Computed values

| Crystal | Space group | Functional | Result |
|---|---|---|---|
| cubic Be3HgTe4 | P-43m, No. 215 | GGA-PBEsol | unit cell volume 199.1 Å³; number of formula units Z 1 |
| cotunnite-type CaF2 | - | PW91 | volume of the unit cell (Z = 4) 154.0 Å³ |